{"formula": "Ni2IrCuAl2", "sg": "P-4m2", "xc": "DFT-PBEsol", "unit cell volume (Z = 1) [Å³]": 89.34}
{"formula": "HfGe", "sg": "Fm-3m", "xc": "optB86b-vdW", "unit cell volume [Å³]": 159.0, "number of formula units Z": 4}
{"formula": "Mg4La2PtAg", "sg": "Amm2", "xc": "DFT-PBEsol", "unit cell volume [Å³]": 377.5, "number of formula units Z": 2}
{"formula": "MgCd3Hg2Te6", "sg": "P3m1", "xc": "AM05", "unit cell volume (12 atoms) [Å³]": 416.2}
{"formula": "LiRaCl3", "sg": "I4/mcm", "xc": "DFT-r2SCAN", "unit cell volume (Z = 4) [Å³]": 487.4}
{"formula": "Al3BP4", "sg": "P-4m2", "xc": "MS0", "unit cell volume [Å³]": 145.6, "number of atoms in the cell": 8}
{"formula": "NbBr2Cl2", "sg": "P-1", "xc": "r²SCAN+D4", "unit cell volume (10 atoms) [Å³]": 281.2, "volume per atom [Å³]": 28.12}
{"formula": "Sm2PdGeRu2O12", "sg": "P312", "xc": "r²SCAN+rVV10", "unit cell volume (18 atoms) [Å³]": 223.7}
{"formula": "NaBiSe2", "sg": "R-3m", "xc": "r²SCAN+rVV10", "unit cell volume (hexagonal axes) [Å³]": 316.6, "number of formula units Z": 3, "volume per atom [Å³]": 26.38}
{"formula": "Sr2Zn3O5", "sg": "Immm", "xc": "DFT-HSE06", "unit cell volume (20 atoms) [Å³]": 259.5}
{"formula": "BaAgTeF", "sg": "P4/nmm", "xc": "r²SCAN+rVV10", "unit cell volume [Å³]": 195.8, "number of atoms in the cell": 8, "volume per atom [Å³]": 24.47}
{"formula": "WBSe3", "sg": "P3m1", "xc": "r²SCAN+rVV10", "unit cell volume [Å³]": 189.2, "number of atoms in the cell": 10}
{"formula": "lanthanum lutetium oxide", "sg": "C2/m", "xc": "MACE-MPA-0+D3(BJ) (machine-learned potential)", "unit cell volume [Å³]": 283.7, "number of formula units Z": 4}
{"formula": "Fe3Ge", "sg": "Pm-3m", "xc": "PET-OMat-S (machine-learned potential)", "unit cell volume (Z = 1) [Å³]": 47.97}
{"formula": "TiPt4Al3", "sg": "P4/mmm", "xc": "DFT-r2SCAN", "unit cell volume [Å³]": 117.8, "number of formula units Z": 1}
{"formula": "cubic perovskite BaMoO3", "sg": "Pm-3m", "xc": "DFT-PBEsol", "unit cell volume (5 atoms) [Å³]": 64.53}
{"formula": "Ca2Li3", "sg": "P-3m1", "xc": "HISS", "unit cell volume [Å³]": 159.8, "number of atoms in the cell": 5}
{"formula": "ZrTiGe2", "sg": "P2/m", "xc": "DFT-r2SCAN", "unit cell volume [Å³]": 70.61, "number of formula units Z": 1, "volume per atom [Å³]": 17.65}
{"formula": "yttrium oxide", "sg": "P4_2/nmc", "xc": "DFT-r2SCAN", "unit cell volume (10 atoms) [Å³]": 153.6, "volume per atom [Å³]": 15.36}
{"formula": "Mg5PbSSe5", "sg": "R3", "xc": "PET-OMAD-S (machine-learned potential)", "unit cell volume (hexagonal axes) [Å³]": 974.6, "number of atoms in the cell": 36, "volume per atom [Å³]": 27.07}
{"formula": "Ag3Al5", "sg": "Amm2", "xc": "DFT-r2SCAN", "unit cell volume [Å³]": 262.6, "number of formula units Z": 2}
{"formula": "Nb4Rh4BiSb3", "sg": "P-43m", "xc": "DFT-r2SCAN", "unit cell volume [Å³]": 241.2, "number of formula units Z": 1}
{"formula": "Hg2SSe", "sg": "P3m1", "xc": "DFT-r2SCAN", "unit cell volume [Å³]": 111.7, "number of formula units Z": 1}
{"formula": "MoWNb2S4Se4", "sg": "Pmm2", "xc": "r²SCAN+D3(BJ)", "unit cell volume (12 atoms) [Å³]": 239.5, "volume per atom [Å³]": 19.95}
{"formula": "Na8IrPtO8", "sg": "P4/m", "xc": "SevenNet-0 (machine-learned potential)", "unit cell volume (18 atoms) [Å³]": 259.4}
{"formula": "K2NiO2", "sg": "I4/mmm", "xc": "DFT-r2SCAN", "unit cell volume [Å³]": 196.4, "number of formula units Z": 2}
{"formula": "Ba2Ag4InSi3", "sg": "P-4m2", "xc": "mBEEF", "unit cell volume [Å³]": 229.8, "number of atoms in the cell": 10}
{"formula": "zirconium tetrachloride", "sg": "I-42m", "xc": "DFT (LDA)", "unit cell volume [Å³]": 276.3, "number of atoms in the cell": 10, "volume per atom [Å³]": 27.63}
{"formula": "YScRuAg", "sg": "P4mm", "xc": "DFT-PBEsol", "unit cell volume [Å³]": 77.01, "number of formula units Z": 1, "volume per atom [Å³]": 19.25}
{"formula": "SnGe2WO8", "sg": "Cmm2", "xc": "DFT-PBEsol", "unit cell volume (24 atoms) [Å³]": 260.0}
{"formula": "ScZrP2", "sg": "Imma", "xc": "MACE-MPA-0 (machine-learned potential)", "unit cell volume [Å³]": 586.9, "number of formula units Z": 8}
{"formula": "LaTh2As3", "sg": "C2/m", "xc": "r²SCAN+rVV10", "unit cell volume [Å³]": 662.6, "number of formula units Z": 4}